Computed values

Q: What does BLYP give for spinel CuRh2S4 (Fd-3m)?
A: The net moment is 0.00 μB/formula unit.

Task: estimate the DFT (r2SCAN) result for LaFe2In (Pmma).
Answer: net moment 4.35 μB/formula unit

Q: What does DFT (PBE) give for Na7Co2O6 (C2/c) (remark: in its own antiferromagnetic order)?
A: The net moment is 0.00 μB/formula unit.

Task: estimate the r2SCAN+rVV10 result for Tl4PbI6 (P4/mnc).
Answer: net moment 0.00 μB/formula unit

Q: What does r2SCAN+rVV10 give for Mg2HgTe3 (Cc)?
A: The net moment is 0.00 μB/formula unit.

Q: What does PBEsol+SOC give for BaNi2Sn2O7 (I4/mmm) (remark: not the ground state)?
A: The net moment is 3.78 μB/formula unit.

Task: estimate the r2SCAN+U result for Ra2VO4 (I4/mmm).
Answer: net moment 0.00 μB/formula unit

Q: What does hybrid DFT (HSE06) give for MnCo3Pd2Ni2 (P-4m2) (remark: another spin order may be lower)?
A: The net moment is 11.8 μB/formula unit.

Task: estimate the DFT (PBEsol) result for CoAgCu4 (P4mm) (remark: another spin order may be lower).
Answer: net moment 1.63 μB/formula unit

Task: estimate the r2SCAN+rVV10 result for Sr2GeTcO6 (Cmmm).
Answer: net moment 0.00 μB/formula unit

Task: estimate the r2SCAN+rVV10 result for SrCoSb2S5 (P212121).
Answer: net moment 0.00 μB/formula unit

Q: What does HISS give for Pu2Pt2Ge (P4/mbm) (remark: not the ground state)?
A: The net moment is 10.21 μB/formula unit.

Task: estimate the HSEsol result for Ag12Mg5PdSi6Se24 (C2).
Answer: net moment 0.00 μB/formula unit

Q: What does r2SCAN+rVV10 give for PtCu7 (Fm-3m)?
A: The net moment is 0.00 μB/formula unit.

Q: What does hybrid DFT (HSE06) give for Cs2HgPdCl6 (I4/mmm)?
A: The net moment is 0.00 μB/formula unit.

Task: estimate the r2SCAN+rVV10 result for Na2ThSe3 (C2/m).
Answer: net moment 0.00 μB/formula unit